First-principles data

With PBE, we obtain for YOS (space group I4/mmm, tetragonal) a mass density of 4.21 g cm⁻³, an energy relative to competing phases of 91 meV per atom and a cohesive energy (E_coh) of 6.03 eV/atom.

Calculations on Mg6PdCd2 (space group P-62m, hexagonal) with r2SCAN yield a mass density of 4.33 g cm⁻³, an energy relative to competing phases of -1 meV per atom, a cohesive energy (E_coh) of 2.08 eV/atom and a density of states at the Fermi level of 0.34 per eV per atom.

Calculations on AgC2O2 (space group C2/m, monoclinic) with r2SCAN yield a mass density of 4.08 g cm⁻³, an energy relative to competing phases of 419 meV per atom and a cohesive energy (E_coh) of 5.16 eV/atom.

Calculations on NaCaAs (space group F-43m, cubic) with r2SCAN+rVV10 yield a mass density of 2.80 g cm⁻³, an energy relative to competing phases of -31 meV per atom and a cohesive energy (E_coh) of 3.18 eV/atom.

Calculations on LiCuMoO4 (space group I-4, tetragonal) with r2SCAN yield a mass density of 4.07 g cm⁻³, an energy relative to competing phases of 61 meV per atom and a cohesive energy (E_coh) of 5.00 eV/atom.

Calculations on Na4ClF3 (space group Pm-3m, cubic) with PBEsol yield a mass density of 2.483 g cm⁻³, a mean nearest-neighbour distance of 2.489 Å, an a-axis length of 4.978 Å, an average distance d_avg from Cl to the 6 nearest atoms of 2.489 Å and an average distance d_avg from F to the 6 nearest atoms of 2.489 Å.

With r2SCAN+rVV10, we obtain for Pt2SnTe2 (space group P63/mmc) a mass density of 11.07 g cm⁻³, an energy relative to competing phases of 31 meV per atom, a cohesive energy (E_coh) of 4.62 eV/atom and a density of states at the Fermi level of 0.56 per eV per atom.

With r2SCAN+U, we obtain for Ni2B6O11 (space group C2, monoclinic) a mass density of 4.06 g cm⁻³ and an energy relative to competing phases of 34 meV per atom.

With r2SCAN+rVV10, we obtain for AuBrF (space group Ibam, orthorhombic) a mass density of 7.64 g cm⁻³ and a cohesive energy (E_coh) of 2.64 eV/atom.

Calculations on NaCoH4 (space group Cmcm, orthorhombic) with PBE yield a mass density of 2.94 g cm⁻³, an energy relative to competing phases of 35 meV per atom and a cohesive energy (E_coh) of 2.56 eV/atom.

With r2SCAN, we obtain for ZrTaB4 (space group P6/mmm, hexagonal) a mass density of 9.05 g cm⁻³, a cohesive energy (E_coh) of 7.29 eV/atom and a density of states at the Fermi level of 0.21 per eV per atom.

With r2SCAN, we obtain for Be6B2C3 (space group P-3m1, trigonal) a mass density of 2.52 g cm⁻³, a cohesive energy (E_coh) of 5.37 eV/atom and a density of states at the Fermi level of 0.018 per eV per atom.

With r2SCAN+rVV10, we obtain for Mg(ClO3)2·2H2O (space group P21/c, monoclinic) a mass density of 2.35 g cm⁻³, an energy relative to competing phases of 56 meV per atom and a cohesive energy (E_coh) of 3.32 eV/atom.

With r2SCAN+rVV10, we obtain for InSiI5 (space group C2/c, monoclinic) a mass density of 4.40 g cm⁻³, an energy relative to competing phases of 36 meV per atom and a cohesive energy (E_coh) of 2.57 eV/atom.

With r2SCAN, we obtain for LiSrIn4 (space group Cmcm, orthorhombic) a mass density of 6.01 g cm⁻³, an energy relative to competing phases of 59 meV per atom, a cohesive energy (E_coh) of 2.56 eV/atom and a density of states at the Fermi level of 0.33 per eV per atom.

With r2SCAN+rVV10, we obtain for CsAlSiSe4 (space group I-4, tetragonal) a mass density of 3.91 g cm⁻³ and a cohesive energy (E_coh) of 3.93 eV/atom.

With r2SCAN, we obtain for LaRh2Ge2 (space group I4/mmm, tetragonal) a mass density of 8.71 g cm⁻³, an energy relative to competing phases of -48 meV per atom, a cohesive energy (E_coh) of 5.48 eV/atom and a density of states at the Fermi level of 0.48 per eV per atom.

With r2SCAN, we obtain for YCuOSe (space group P4/nmm) a mass density of 6.27 g cm⁻³, an energy relative to competing phases of 13 meV per atom and a cohesive energy (E_coh) of 5.53 eV/atom.

Calculations on PdBrCl (space group P3m1, trigonal) with rev-vdW-DF2 yield a mass density of 4.75 g cm⁻³ and an energy relative to competing phases of 15 meV per atom.

Measurements on YPO4 (xenotime, I41/amd) find a density of 4.27 g/cm³. Calculations on YPO4 (space group Cmcm, orthorhombic) with r2SCAN yield a mass density of 3.81 g cm⁻³, an energy relative to competing phases of 102 meV per atom and a cohesive energy (E_coh) of 6.34 eV/atom.

Calculations on Mg2Ni3N (space group R-3m, rhombohedral) with PBEsol yield a mass density of 5.802 g cm⁻³, a mean nearest-neighbour distance of 2.305 Å, an a-axis length of 4.822 Å, a unit cell dimension c of 10.18 Å and an average nearest-neighbor distance at the 6-coordinate N site of 2.194 Å.

With r2SCAN, we obtain for MgVO3 (space group Cmcm, orthorhombic) a mass density of 2.95 g cm⁻³, an energy relative to competing phases of -1 meV per atom and a cohesive energy (E_coh) of 5.80 eV/atom.

Measurements on B2O3 (Cmc21) find a density of 3.11 g/cm³ (B2O3-II). Measurements on B2O3 (phase not stated) find a cohesive energy of 3145.7 kJ/mol, or 6.5206 eV per atom (298 K, enthalpy of atomisation at 298.15 K). Calculations on β-B2O3 (space group Cmc21, orthorhombic) with r2SCAN yield a mass density of 3.10 g cm⁻³, an energy relative to competing phases of 24 meV per atom and a cohesive energy (E_coh) of 6.66 eV/atom.

Calculations on Mg3Ni2Si (space group Fd-3m, cubic) with r2SCAN yield a mass density of 4.09 g cm⁻³, an energy relative to competing phases of -26 meV per atom, a cohesive energy (E_coh) of 3.55 eV/atom and a density of states at the Fermi level of 0.43 per eV per atom.

With r2SCAN, we obtain for Sr4Be3Si3F2 (space group R3m) a mass density of 3.41 g cm⁻³, an energy relative to competing phases of 51 meV per atom, a cohesive energy (E_coh) of 4.14 eV/atom and a density of states at the Fermi level of 0.17 per eV per atom.

Calculations on Fr5Zr2Br2F11 (space group I4/mmm) with r2SCAN yield a mass density of 4.93 g cm⁻³ and an energy relative to competing phases of 37 meV per atom.

With r2SCAN, we obtain for Li4SmHg3 (space group Cmcm, orthorhombic) a mass density of 7.90 g cm⁻³, an energy relative to competing phases of 76 meV per atom and a density of states at the Fermi level of 0.54 per eV per atom.

Calculations on Rb2FeCl6 (space group I4/mmm, tetragonal) with PBE yield a mass density of 2.82 g cm⁻³ and a cohesive energy (E_coh) of 2.96 eV/atom.

Calculations on Cs2BiReO6 (space group R3m, rhombohedral) with r2SCAN yield a mass density of 5.69 g cm⁻³, an energy relative to competing phases of 138 meV per atom and a cohesive energy (E_coh) of 4.51 eV/atom.

Calculations on RuPo2 (space group Pa-3) with r2SCAN+rVV10 yield a mass density of 11.67 g cm⁻³, an energy relative to competing phases of -41 meV per atom and a cohesive energy (E_coh) of 3.92 eV/atom.

Experimentally, TlFeS2 (raguinite) has a density of 6.29 g/cm³ (calculated from measured cell). With r2SCAN+rVV10, we obtain for TlFeS2 (space group I-4m2) a mass density of 6.07 g cm⁻³, an energy relative to competing phases of 38 meV per atom and a cohesive energy (E_coh) of 3.88 eV/atom.

With r2SCAN, we obtain for Os4Pd2P3 (space group I4/mmm, tetragonal) a mass density of 13.43 g cm⁻³, an energy relative to competing phases of 228 meV per atom, a cohesive energy (E_coh) of 5.81 eV/atom and a density of states at the Fermi level of 0.63 per eV per atom.